Calculated properties

Within BEEF-vdW, ordered Si0.5Ge0.125Sn0.375 (P2) is found to have a unit cell volume (8 atoms) of 211.7 Å³ and a volume per atom of 26.46 Å³.

L12 HfPt3 (Pm-3m) was studied in DFT (r2SCAN), where its unit cell volume equals 64.32 Å³, its number of formula units Z equals 1 and its volume per atom equals 16.08 Å³.